Ba(BF4)2 (C2/m), K on Ba's site, in the growth that favours it most / r2SCAN with HSE06 band edges (remark: further charges may be stable) / defect formation energy E^f for a mid-gap Fermi level -2.05 eV
TaRh₅Ga₄ (R-3m) / DFT-r2SCAN / crystal density 11.48 g/cm³ / energy relative to competing phases 62 meV/atom / cohesion energy 5.31 eV per atom / total density of states (TDOS) at E_F 0.75 per eV per atom
LiCu3 (P63/mmc), (10-10) surface / DFT-r2SCAN / surface formation energy 1.30 J/m2
K₃SrPu₂O₉ (Cm) / DFT-r2SCAN / electron effective mass 5.80 m_e
Y₂Ru₂Ga (Immm) / DFT-PBEsol / B_0 120 GPa
NiV₂O₆ (nickel metavanadate) (C2/c) / r2SCAN+U / crystal density 3.61 g/cm³ / energy relative to competing phases 1 meV/atom
Al₂CS (I-42d), at 600 K / DFT-r2SCAN / cubic anharmonic force as a percentage of the harmonic force at classical thermal displacements 20 / percentage share of four-phonon interactions in the scattering of heat-conducting phonons 10 / percentage contribution of tunneling to thermal conductivity 1
Cu₂CdSiSe₃S (Cm), vanadium replacing copper / r2SCAN with HSE06 band edges / photoluminescence linewidth at 300 K for recombination of a conduction-band electron with the defect in charge state +2 0.27 eV
junction between SiGe (34.375% Ge) and Si (substrate: Si₀.₇₅Ge₀.₂₅(110)) / HSE06 + spin-orbit coupling / conduction-band edge of Si above that of Si₀.₆₅₆₂₅Ge₀.₃₄₃₇₅ -0.175 eV / valence-band edge of Si₀.₆₅₆₂₅Ge₀.₃₄₃₇₅ above that of Si 0.252 eV / calculated energy gap of Si₀.₆₅₆₂₅Ge₀.₃₄₃₇₅ 0.975 eV / calculated energy gap of Si 1.052 eV
CsTlAl₂Cl₈ (R-3) / r2SCAN+rVV10 / ab-plane effective electron mass 0.63 m_e / effective electron mass in the c direction 0.93 m_e
BaAl2Cd2 (I4/mmm) / TM / near-Fermi-level density of states (DOS, window half-width ≈ 0.2 eV) 0.429 states/eV per atom
tetragonal praseodymium orthovanadate (I4₁/amd) / DFT-r2SCAN / r.m.s. amplitude of thermal vibration of Pr along the c-axis at T = 298 K 0.060 Å / rms displacement of Pr perpendicular to c at 298 K 0.080 Å / r.m.s. amplitude of thermal vibration of V along the c-axis at T = 298 K 0.057 Å / rms displacement of V perpendicular to c at 298 K 0.080 Å / r.m.s. amplitude of thermal vibration of O along the c-axis at T = 298 K 0.085 Å / rms displacement of O perpendicular to c at 298 K 0.110 Å
C₁₅H₁₅CuNO₅ (P2₁) / r2SCAN+rVV10 / E_above_hull 181 meV/atom / cohesion energy 5.01 eV per atom / crystal density 1.74 g/cm³
Zr₃Ir (Cmcm) / DFT-r2SCAN / spectral width of the hyperbolic regime 0.00 eV / ⟨ε_2^inter⟩ (800–2500 nm) 53
Y₅MgAg₄ (P4/mmm) / DFT-r2SCAN / ħω_p,a 4.3 eV / plasma energy along the c axis 3.8 eV
ZrNi₂Si₂ (I4/mmm) / DFT-r2SCAN / zirconium 4d density of states at the Fermi energy per eV per zirconium atom 0.78 / nickel 3d density of states at the Fermi energy per eV per nickel atom 0.60 / silicon 3p density of states at the Fermi energy per eV per silicon atom 0.19
PtAlTaO₆ (P4₂nm) / r2SCAN + spin-orbit coupling / Seebeck tensor component S_aa at 900 K without doping -652 μV K⁻¹ / Seebeck tensor component S_cc at 900 K without doping -799 μV K⁻¹
quartz-type AlAsO₄(0001) with a cubic Laves phase MgCu₂(111) overlayer / r2SCAN+rVV10 / smallest cross-interface atomic separation 1.94 Å / interfacial dipole shift -1.06 eV
anatase titanium dioxide (I4₁/amd), Al(Ti)–Y(Ti) pair / DFT-HSE06 / net spin moment at charge 0 0 μ_B / net spin moment at charge -2 0 μ_B
Nb₂C (diniobium carbide) (Pnnm) / DFT-r2SCAN / ΔH_f -0.58 eV per atom [measured: Nb2C (phase not stated): formation enthalpy = -185.8 kJ/mol (298 K)]
Pnma ScAlO3(100) on Aea2 Si2CN4(100) / r2SCAN+rVV10 with HSE06 band edges / valence-band edge of ScAlO₃ above that of Si₂CN₄ -1.32 eV / conduction-band edge of ScAlO₃ above that of Si₂CN₄ -0.551 eV
BaCoRhAs₂ (I-4m2) / DFT-r2SCAN / crystal density 7.303 g/cm³ / mean nearest-neighbour distance 2.589 Å / length of lattice vector a 3.952 Å / lattice parameter c 13.07 Å / mean As–neighbor distance (4 nearest neighbors) 2.388 Å
C₃₀H₃₄O₂ (P-1) / r2SCAN+rVV10 / E_above_hull 123 meV/atom / cohesion energy 4.91 eV per atom / crystal density 1.27 g/cm³
diamond cubic silicon, As(Si)–Zn(Si) pair / DFT-r2SCAN / pairing energy (> 0 is attractive) for As(Si) (q = +1) + Zn(Si) (q = -1) → (As(Si)–Zn(Si)) (q = 0) 1.00 eV / pairing energy (> 0 is attractive) for As(Si) (q = +1) + Zn(Si) (q = -2) → (As(Si)–Zn(Si)) (q = -1) 1.28 eV
Al₂GeTe (I-42d) / r2SCAN+rVV10, Reuss's bound at 300 K / Reuss bulk modulus at 300 K from dispersion-corrected r2SCAN 55.8 GPa
NiPdTe2 (Immm) / r2SCAN+rVV10 / ΔH_f -0.21 eV per atom
scheelite-type calcium molybdate (I4₁/a), F(O) center / DFT-HSE06 (remark: further charges may be stable) / zero-phonon energy for hole capture at a centre of charge 0 3.46 eV / reorganization energy for hole capture by the q = 0 defect 1.12 eV / ⟨ħω⟩ (h⁺ capture, initial q = 0) 77 meV / ΔE_b (classical, nonradiative hole capture, q = 0) 1.23 eV / PL peak position for radiative hole capture by the 0 charge state 2.35 eV / PL FWHM (300 K, hole capture, initial charge 0) 0.73 eV
Li₂BaGeSe₃S (Cm) / r2SCAN+rVV10 / selenium 4p band centre (filled states only, valence band top at zero) -1.73 eV / S 3p PDOS per atom integrated over occupied states 5.0 / sulfur 3p band centre (filled states only, valence band top at zero) -2.09 eV
FeCo₂ (Cmmm) / DFT-HSE06 / calculated band-gap energy 0.00 eV
I4/mmm TiAl3(001) on Pm-3m ScF3(100) / r2SCAN+rVV10 / smallest cross-interface atomic separation 1.95 Å / interfacial dipole shift -0.372 eV
La₄N₂Se₂S (C2/m), holes in the valence band / HSE06 + spin-orbit coupling / Seebeck coefficient S at T = 900 K and doping concentration 1e+18 cm⁻³ 640 μV K⁻¹ / Seebeck coefficient S at T = 900 K and doping concentration 1e+19 cm⁻³ 443 μV K⁻¹ / Seebeck coefficient S at T = 900 K and doping concentration 1e+20 cm⁻³ 253 μV K⁻¹ / Seebeck coefficient S at T = 900 K and doping concentration 1e+21 cm⁻³ 110 μV K⁻¹
I23 Bi12GeO20(110) on I-43d Bi4Ge3O12(110) / r2SCAN+rVV10 / W_sep 1.14 J/m2 / smallest cross-interface atomic separation 1.76 Å / interfacial dipole shift -0.708 eV